Simulation summary

HISS gives ditantalum silicide in No. 164 (under biaxial strain of -3% in the (10-10) plane) an electronic DOS in a window of about ±0.2 eV centered on the Fermi energy of 0.231 states/eV per atom, a Fermi-surface average of vF of 6.207 10⁵ m/s, a strain-induced change in total energy of 16.16 meV/atom and an average of the two in-plane principal stresses (tension taken as positive) of -6.303 GPa.
OFR2 predicts that Ag4Al3 in C2/m has an electronic DOS in a window of about ±0.2 eV centered on the Fermi energy of 0.293 states/eV per atom.
HSE06 hybrid DFT gives NbTi3Si2Ge2 in No. 6 an electronic DOS in a window of about ±0.2 eV centered on the Fermi energy of 0.405 states/eV per atom.
rSCAN predicts that HfZr in P-6m2 (+1% biaxial strain in the (0001) plane) has an electronic DOS in a window of about ±0.2 eV centered on the Fermi energy of 0.773 states/eV per atom, a Fermi-surface average of vF of 3.764 10⁵ m/s, a strain-induced change in total energy of 2.704 meV/atom and an average of the two in-plane principal stresses (tension taken as positive) of 1.931 GPa.
DFT (PBEsol) gives CoNiAl2 in Cm (on the lattice of PtNiAl2) an electronic DOS in a window of about ±0.2 eV centered on the Fermi energy of 0.788 states/eV per atom, a Fermi-surface average of vF of 2.652 10⁵ m/s, a spin polarization near the Fermi level of -26.19 %, a largest local magnetic moment (spin contribution) of 0.486 μB, a direction-averaged Drude plasma frequency of 3.939 eV and a ⟨ρλ⟩ (orientational average) of 11.79 10⁻¹⁶ Ω m².
DFT (PBEsol) gives MgRh5 in No. 189 an electronic DOS in a window of about ±0.2 eV centered on the Fermi energy of 1.217 states/eV per atom, a Voigt–Reuss–Hill shear modulus of 100.6 GPa, an E_Hill of 261.6 GPa, an elastic constant C11 of 366.4 GPa, an elastic constant C12 of 146.5 GPa and an elastic constant C13 of 137.5 GPa.
r2SCAN meta-GGA predicts that VMn2 in No. 12 (in the unit cell of VMo2) (remark: doubtful) has an electronic DOS in a window of about ±0.2 eV centered on the Fermi energy of 0.635 states/eV per atom, a spin polarization near the Fermi level of -32.04 % and a largest local magnetic moment (spin contribution) of 3.597 μB.
WC gives W5Ag3 in No. 12 an electronic DOS in a window of about ±0.2 eV centered on the Fermi energy of 0.735 states/eV per atom.